compound; symmetry; case; method; result
BiCoSe2; R-3m; -; HSE06; computed band gap with spin-orbit coupling 0.00 eV
AgGaxAl1−xO2 (x = 0.233); R-3m; random-alloy phase; HSE06; "computed band gap with spin-orbit coupling 2.63 eV; least direct gap at the points calculated 4.17 eV; computed gap bowing -0.09 eV"
BaCuSnAs2; C2/m; -; HSE06; computed band gap with spin-orbit coupling 0.00 eV
Sc3Au4In; P4/mmm; -; r2SCAN; computed band gap with spin-orbit coupling 0.00 eV
La2HgC2; C2/c; -; r2SCAN; computed band gap with spin-orbit coupling 0.00 eV
BaSr2Au; Cmcm; -; r2SCAN+rVV10; computed band gap with spin-orbit coupling 0.00 eV
ZrPd6Te; P4/mmm; -; r2SCAN; computed band gap with spin-orbit coupling 0.00 eV
Sc2HfNi3; Cmmm; -; r2SCAN; computed band gap with spin-orbit coupling 0.00 eV
LaxY1−xScO3 (x = 0.75); Pnma; random-alloy phase; HSE06; "computed band gap with spin-orbit coupling 5.91 eV; computed gap bowing 0.27 eV"
AgAuSn2Se4; Fmm2; -; HSE06; computed band gap with spin-orbit coupling 0.00 eV
MoCo4Pt; F-43m; -; r2SCAN; computed band gap with spin-orbit coupling 0.00 eV
BxGa1−xN (x = 0.969); F-43m; random-alloy phase; HSE06; "computed band gap with spin-orbit coupling 5.71 eV; computed gap bowing 1.44 eV"
PbMn7O12; Im-3; -; r2SCAN+U; computed band gap with spin-orbit coupling 0.00 eV
Sc8CTe4Se3; R-3m; -; HSE06; computed band gap with spin-orbit coupling 0.00 eV
La3ThW6O24; P1; -; HSE06; "computed band gap with spin-orbit coupling 2.18 eV; energy above competing phases 30 meV/atom"
YPa2O6; Immm; -; r2SCAN; computed band gap with spin-orbit coupling 0.00 eV
Sr2Y4Sb3N2; I4/mmm; -; r2SCAN+rVV10; computed band gap with spin-orbit coupling 0.00 eV
Hf4ZrC5; I4/m; -; r2SCAN; computed band gap with spin-orbit coupling 0.00 eV
Nb5Rh4Au; P4/mmm; -; r2SCAN; computed band gap with spin-orbit coupling 0.00 eV
Hf6Cr5Si7; Pnma; -; r2SCAN; computed band gap with spin-orbit coupling 0.00 eV
TlNiNpS3; P21/m; -; r2SCAN; computed band gap with spin-orbit coupling 0.00 eV
Mg2AgAu2; C2/m; -; r2SCAN; computed band gap with spin-orbit coupling 0.00 eV
AgAuS2; C2/m; -; r2SCAN+rVV10; computed band gap with spin-orbit coupling 0.00 eV
BaPdSn2Ge; I4mm; -; r2SCAN; computed band gap with spin-orbit coupling 0.00 eV
ScZrBi; I4/mmm; -; r2SCAN; computed band gap with spin-orbit coupling 0.00 eV
Sc3Ir6Si5; Pmmn; -; r2SCAN; computed band gap with spin-orbit coupling 0.00 eV
Ba8Ag2Sn; P1; -; r2SCAN; computed band gap with spin-orbit coupling 0.00 eV
HfTi5Pd6; Cmmm; -; r2SCAN; computed band gap with spin-orbit coupling 0.00 eV
Y6GeTe5; C2/m; -; HSE06; computed band gap with spin-orbit coupling 0.00 eV
Ba6SbS2Br3; C2/m; -; HSE06; computed band gap with spin-orbit coupling 0.00 eV
Mg2Pt3Zn; Cmmm; -; r2SCAN; computed band gap with spin-orbit coupling 0.00 eV
Sr2PtGa; P21/m; -; r2SCAN; computed band gap with spin-orbit coupling 0.00 eV